According to PBE+D3, monoclinic Fe4Al13 has a unit cell volume (Z = 6) of 1418 Å³.
At the r2SCAN+rVV10 level, rhombohedral GaSiS [R-3m] shows a volume of the conventional unit cell (hexagonal axes, Z = 6) of 382.7 Å³.
According to r2SCAN, ReO3 [R-3m] has a volume of the unit cell (hexagonal axes) of 160.0 Å³ and a number of formula units Z of 3.
At the PBEsol level, Ti5N4H [I4/m] shows a conventional cell volume of 184.6 Å³ and a number of formula units Z of 2.
At the HSE06 level, hexagonal AlCo6P4 [P-6m2] shows a unit cell volume of 118.3 Å³ and a number of atoms in the cell of 11.
According to r2SCAN, K3Yb2(PO4)3 [Ia-3d] has a unit cell volume of 2125 Å³, a number of atoms in the cell of 160 and a volume per atom of 13.28 Å³.
At the LDA level, zinc-blende GaSb [F-43m] shows a volume of the conventional unit cell (Z = 4) of 221.2 Å³.
At the PET-OMat-S (machine-learned potential) level, trigonal La2Au2SbP [P3m1] shows a volume of the unit cell of 150.9 Å³, a number of formula units Z of 1 and a volume per atom of 25.14 Å³.